{"compound": "Sr2CuO3", "space_group": "Immm, orthorhombic", "method": "DFT (PBEsol)", "conventional cell volume [Å³]": 170.3, "number of atoms in the cell": 12}
{"compound": "La2ScAlSe6", "space_group": "Fm-3m, cubic", "method": "PET-OMat-S (machine-learned potential)", "conventional cell volume [Å³]": 1014, "number of formula units Z": 4, "volume per atom [Å³]": 25.36}